Calculated properties

When TeI4 (I41/amd) is calculated with r2SCAN-L, the calculated band gap is 1.78 eV.
When BiOs2O6 (C2/c) is calculated with DFT (r2SCAN), the field gradient Vzz (Bi) is -38.9 ×10²¹ V/m², the field gradient's asymmetry (Bi) is 0.44, the quadrupole coupling size (Bi) is 397 MHz and the highest NQR line (Bi) is 65.1 MHz.
We ran PET-MAD-S 1.6 (machine-learned potential) on CdHgTeSe (Cm) and found that its lowest optical phonon at the zone centre (negative if imaginary) is 18.17 cm⁻¹.
We ran r2SCAN-L on CdGeN2 (I-42d) and found that its volume is 13.3 Å³ per atom.